Calculated properties

formula, symmetry, theory, result
LiCuO2, "C2/m, no. 12", SevenNet-0 (machine-learned potential), unit cell volume 78.04 Å³; number of formula units Z 2
La2AsN, "P4/nmm, no. 129", r2SCAN meta-GGA, conventional cell volume (Z = 2) 200.2 Å³; volume per atom 25.02 Å³
CaAgGeSi2, "I4mm, no. 107", PET-OMat-S (machine-learned potential), unit cell volume 201.2 Å³; number of atoms in the cell 10; volume per atom 20.12 Å³
Mg6IrGe2H6, "I4/mmm, no. 139", r2SCAN meta-GGA, cell volume 405.0 Å³; number of atoms in the cell 30
Tl4OIF, P21/m, r²SCAN+rVV10, unit cell volume (Z = 2) 406.6 Å³
ScWN2, "P-1, no. 2", r²SCAN+rVV10, cell volume 166.9 Å³; number of formula units Z 4
K2MnPdCl6, "I4/m, no. 87", r²SCAN+U, conventional cell volume 508.0 Å³; number of formula units Z 2
ScTeSe, P1, BEEF-vdW, unit cell volume (Z = 2) 150.9 Å³
Ca3Cd4ZnO8, "C2/m, no. 12", r2SCAN meta-GGA, volume of the conventional unit cell (Z = 2) 412.5 Å³; volume per atom 12.89 Å³
PdAuSn8, "P2/c, no. 13", r2SCAN meta-GGA, unit cell volume (Z = 2) 496.8 Å³
In4BP5, "R3m, no. 160", PET-OMat-S (machine-learned potential), "volume of the conventional unit cell (hexagonal axes, Z = 3) 704.9 Å³; volume per atom 23.50 Å³"
YAl3O6, "Pm, no. 6", MACE-MPA-0 (machine-learned potential), unit cell volume 113.3 Å³; number of formula units Z 1; volume per atom 11.33 Å³
SiC, "P3m1, no. 156", DFT-LDA, unit cell volume 102.0 Å³; number of atoms in the cell 10
SrS2, "C2/c, no. 15", DFT (PBEsol), conventional cell volume (Z = 4) 294.2 Å³
MgSiP2O8, "C2/m, no. 12", r2SCAN meta-GGA, unit cell volume 239.2 Å³; number of atoms in the cell 24
W2Ru7Co, "P3m1, no. 156", DFT (PBEsol), volume of the unit cell (Z = 1) 135.4 Å³
Rh2Ge3O9, C2/c, r2SCAN meta-GGA, cell volume (Z = 4) 552.7 Å³
BaCu2GeS4, "P3_121, no. 152", revPBE+D3, unit-cell volume (24 atoms) 502.6 Å³; volume per atom 20.94 Å³
InNbO4, "I-4m2, no. 119", HSE06 hybrid DFT, unit cell volume 165.9 Å³; number of formula units Z 2
TiZrTaSe6, "P3m1, no. 156", vdW-DF3-opt2, volume of the unit cell 202.5 Å³; number of atoms in the cell 9
CsCl-type TlBr, Pm-3m, DFT (PBE), cell volume V (Z = 1) 66.54 Å³
ordered Ge0.5Si0.5O2, "P2, no. 3", DFT (PBEsol), volume of the unit cell 238.0 Å³; number of atoms in the cell 18
Ca2Hf7O16, "R-3, no. 148", HSE06 hybrid DFT, "unit cell volume (hexagonal axes, 75 atoms) 915.0 Å³; volume per atom 12.20 Å³"
TlMn2SbCl8, "C2/m, no. 12", r²SCAN+U+rVV10, unit cell volume (24 atoms) 672.5 Å³
Zn2CuAg, Imma, r2SCAN meta-GGA, cell volume (Z = 4) 226.3 Å³
V2O5, C2/m, r2SCAN meta-GGA, cell volume V (Z = 2) 178.5 Å³
Nb2O5, P2/m, SevenNet-l3i5 (machine-learned potential), unit-cell volume 101.1 Å³; number of formula units Z 1
Mn2ZrSnO6, "R3, no. 146", rigid-ion Morse (force field), "conventional cell volume (hexagonal axes, 30 atoms) 362.6 Å³"
LuCrO4, "C2/c, no. 15", r2SCAN meta-GGA, cell volume (Z = 4) 272.0 Å³; volume per atom 11.33 Å³
DyPdTl, "P-62m, no. 189", r2SCAN meta-GGA, volume of the unit cell 197.3 Å³; number of atoms in the cell 9
Sn2PbSeTe2, P3m1, PET-OMat-S (machine-learned potential), volume of the conventional unit cell 192.8 Å³; number of atoms in the cell 6; volume per atom 32.14 Å³
Ca2MgTaO5F, Pc, r2SCAN meta-GGA, unit-cell volume (Z = 2) 239.8 Å³; volume per atom 11.99 Å³